Computed values

## K2LiAlH6 in Fm-3m, at 4.5 GPa
QSGW+BSE results
index of refraction at 589 nm (excitons included): 1.845

## Ba2Nb2O5N in I4/mmm
DFT (r2SCAN) results
volume: 14 A^3/atom

## Sc2Zn16Sn in R3m
DFT (r2SCAN) results
elastic stiffness constant C11: 157 GPa
elastic stiffness constant C12: 56.5 GPa
elastic stiffness constant C13: 56.8 GPa
elastic stiffness constant C33: 185 GPa
elastic stiffness constant C44: 60.1 GPa
elastic stiffness constant C14: 1.5 GPa

## 4M-YSeF, interstitial H atom
r2SCAN with HSE06 band edges results
charge-state transition level (+1/-1) referenced to the VBM: 1.65 eV
charge-state transition level (+1/-1) under the CBM: 1.40 eV